KAg2PS4 (I-42m)
functional: r2SCAN
largest component of the Pockels tensor: 4.93 pm/V
max. electro-optic FOM (n³r): 60.5 pm/V
maximum electro-optic figure of merit n³r/ε (ε along the field): 6.55 pm/V

Cu2CdSiS4 (I-42m, #121)
functional: r2SCAN
largest component of the Pockels tensor: 1.44 pm/V
max. electro-optic FOM (n³r): 25.6 pm/V
maximum electro-optic figure of merit n³r/ε (ε along the field): 2.64 pm/V

CaZr(SO4)3 (R3c, #161)
functional: r2SCAN
largest component of the Pockels tensor: 2.26 pm/V
max. electro-optic FOM (n³r): 8.85 pm/V
maximum electro-optic figure of merit n³r/ε (ε along the field): 1.21 pm/V

Ag2CdSiSe2S2 (C2)
functional: r2SCAN
largest component of the Pockels tensor: 3.58 pm/V
max. electro-optic FOM (n³r): 60.1 pm/V
maximum electro-optic figure of merit n³r/ε (ε along the field): 6.12 pm/V

sodalite-type Ca4Al6O13
functional: r2SCAN
largest component of the Pockels tensor: 0.89 pm/V
max. electro-optic FOM (n³r): 3.74 pm/V
maximum electro-optic figure of merit n³r/ε (ε along the field): 0.59 pm/V
refractive index (RI): 1.612

BaBi2F12 (P1, #1)
functional: r2SCAN and r2SCAN+rVV10
largest component of the Pockels tensor: 7.00 pm/V
max. electro-optic FOM (n³r): 25.9 pm/V
maximum electro-optic figure of merit n³r/ε (ε along the field): 3.08 pm/V

chalcopyrite MgSiN2 (I-42d)
functional: r2SCAN
largest component of the Pockels tensor: 0.96 pm/V
max. electro-optic FOM (n³r): 7.90 pm/V
maximum electro-optic figure of merit n³r/ε (ε along the field): 0.79 pm/V

SnTaV3O12 (R3c, #161)
functional: r2SCAN
largest component of the Pockels tensor: 8.22 pm/V
max. electro-optic FOM (n³r): 57.4 pm/V
maximum electro-optic figure of merit n³r/ε (ε along the field): 3.77 pm/V

Sr3LaNb3O12 (R3)
functional: r2SCAN
largest component of the Pockels tensor: 7.05 pm/V
max. electro-optic FOM (n³r): 69.9 pm/V
maximum electro-optic figure of merit n³r/ε (ε along the field): 1.53 pm/V

chalcopyrite MgSnAs2 (I-42d, #122)
functional: r2SCAN and r2SCAN+rVV10
largest component of the Pockels tensor: 4.33 pm/V
max. electro-optic FOM (n³r): 130 pm/V
maximum electro-optic figure of merit n³r/ε (ε along the field): 10.8 pm/V

KNiIO6 (P312, #149)
functional: r2SCAN
largest component of the Pockels tensor: 0.82 pm/V
max. electro-optic FOM (n³r): 9.90 pm/V
maximum electro-optic figure of merit n³r/ε (ε along the field): 1.04 pm/V

SrZnO2 (Pna2_1, #33)
functional: r2SCAN
largest component of the Pockels tensor: 2.08 pm/V
max. electro-optic FOM (n³r): 13.7 pm/V
maximum electro-optic figure of merit n³r/ε (ε along the field): 1.33 pm/V

ordered Hg0.25Cd0.75Te (I-42m, #121)
functional: r2SCAN and r2SCAN+rVV10
largest component of the Pockels tensor: 10.3 pm/V
max. electro-optic FOM (n³r): 264 pm/V
maximum electro-optic figure of merit n³r/ε (ε along the field): 20.4 pm/V

Ti2NiRuSb2 (I-42d)
functional: r2SCAN
largest component of the Pockels tensor: 1.38 pm/V
max. electro-optic FOM (n³r): 121 pm/V
maximum electro-optic figure of merit n³r/ε (ε along the field): 4.11 pm/V

swedenborgite NaBe4SbO7
functional: r2SCAN
largest component of the Pockels tensor: 1.10 pm/V
max. electro-optic FOM (n³r): 6.06 pm/V
maximum electro-optic figure of merit n³r/ε (ε along the field): 0.63 pm/V

Cu2ZnSiTe2S2 (C2, #5)
functional: r2SCAN
largest component of the Pockels tensor: 4.04 pm/V
max. electro-optic FOM (n³r): 108 pm/V
maximum electro-optic figure of merit n³r/ε (ε along the field): 9.72 pm/V

SrCaAuSb (F-43m, #216)
functional: r2SCAN and r2SCAN+rVV10
largest component of the Pockels tensor: 1.28 pm/V
max. electro-optic FOM (n³r): 144 pm/V
maximum electro-optic figure of merit n³r/ε (ε along the field): 4.03 pm/V
refractive index (RI): 4.818

BiO(NO3) (Aem2, #39)
functional: r2SCAN and r2SCAN+rVV10
largest component of the Pockels tensor: 15.5 pm/V
max. electro-optic FOM (n³r): 131 pm/V
maximum electro-optic figure of merit n³r/ε (ε along the field): 6.28 pm/V